Computed values

AgAu14Pd (Amm2)
functional: DFT-r2SCAN
volume of the conventional unit cell: 555.5 Å³
number of formula units Z: 2

La2S3 (C2/m)
functional: PET-MAD-S 1.6 (machine-learned potential)
volume of the conventional unit cell (Z = 4): 626.6 Å³

C2TaTi (P4/mmm)
functional: SevenNet-l3i5 (machine-learned potential)
volume of the conventional unit cell: 43.06 Å³
number of formula units Z: 1

Li3MgV2Pd18 (I4mm)
functional: SevenNet-0 (machine-learned potential)
volume of the conventional unit cell: 718.6 Å³
number of atoms in the cell: 48

MgMnTe2 (P-4m2)
functional: DFT-PBE
volume of the conventional unit cell: 130.6 Å³
number of atoms in the cell: 4
volume per atom: 32.65 Å³

BaO3Ti (Amm2)
functional: DFT-PBEsol
volume of the conventional unit cell (10 atoms): 127.8 Å³

Cu3NaS3 (P-31m)
functional: DFT-r2SCAN
volume of the conventional unit cell: 251.9 Å³
number of atoms in the cell: 14

Mo2Rb5S10Sc3 (C2/m)
functional: r2SCAN+rVV10
volume of the conventional unit cell (40 atoms): 931.6 Å³

Nb3O8Ta (Pmmm)
functional: PET-OMat-S (machine-learned potential)
volume of the conventional unit cell: 146.7 Å³
number of formula units Z: 1
volume per atom: 12.22 Å³

InB4N5 (R3m)
functional: DFT-PBEsol
volume of the conventional unit cell (hexagonal axes, Z = 3): 225.1 Å³

HfSTe (P3m1)
functional: PBE+D3(BJ)
volume of the conventional unit cell (3 atoms): 75.70 Å³

Si5Sn2 (C2/m)
functional: DFT-PBEsol
volume of the conventional unit cell: 662.8 Å³
number of atoms in the cell: 28

Zr4N4AtI3 (Amm2)
functional: PET-MAD-S 1.6+D3(BJ) (machine-learned potential)
volume of the conventional unit cell (Z = 2): 585.4 Å³

L12 FePt3
functional: r2SCAN+rVV10
remark: not the ground state
volume of the conventional unit cell (4 atoms): 58.19 Å³
volume per atom: 14.55 Å³

AgCuMgZr (F-43m)
functional: DFT-r2SCAN
volume of the conventional unit cell (Z = 4): 280.7 Å³

Hf2Mo (Cmcm)
functional: DFT-HSE06
volume of the conventional unit cell: 239.7 Å³
number of atoms in the cell: 12